{"formula": "ZrTiPbO2", "sg": "Cmcm", "xc": "HSE12s", "remark": "doubtful: the cell isn't fully relaxed", "unit-cell volume [Å³]": 318.4, "number of formula units Z": 4}